Computed values

At the r2SCAN+rVV10 level, Sc2TcNi in Fm-3m shows a compression modulus of 131 GPa.
According to r²SCAN, AlP in P42/mnm has a vibrational free energy F_vib at T = 50 K of 56 meV atom⁻¹, a vibrational free energy F_vib at T = 100 K of 55 meV atom⁻¹, a vibrational free energy F_vib at T = 200 K of 45 meV atom⁻¹, a vibrational free energy F_vib at T = 298 K of 27 meV atom⁻¹, a vibrational free energy F_vib at T = 600 K of -66 meV atom⁻¹ and a vibrational free energy F_vib at T = 1000 K of -246 meV atom⁻¹.
At the r²SCAN level, TaAc₆O₁₂ in R3̄ shows a volume per atom of 17.6 Å^3/atom.
At the r²SCAN level, PtZnF₆ in P3̄1c (at 300 K) shows an intragranular κ_lat along the a axis (grain size 100 nm) of 3.3 W/mK, a grain-interior phonon thermal conductivity parallel to b at 100 nm grain size of 3.3 W/mK and a single-grain lattice thermal conductivity κl (c axis, 100 nm grain) of 5.3 W/mK.